DFT results

crystal  symmetry  case  method  remark  me* [m0]
AsN2F5  Immm, no. 71  -  TASK  -  1.63
A-site-ordered spinel CuInCr4Se8  -  -  r²SCAN  -  0.14
(NH4)2ZnF4  P21/c, no. 14  -  r2SCAN+rVV10  -  0.51
Cs2SrZn2S4  C2/m, no. 12  -  r2SCAN+rVV10  -  0.33
RbThSe2F  P21/m, no. 11  -  r2SCAN+rVV10  -  1.20
La7BBr12  R-3  -  r2SCAN+rVV10  -  1.10
Ba3ZnIrO6  C2/c, no. 15  -  r²SCAN  -  7.00
Mg8CdMo15O32  Cm, no. 8  carriers: electrons  HSE06 with spin-orbit coupling where it matters, over all directions  without spin-orbit coupling  15.51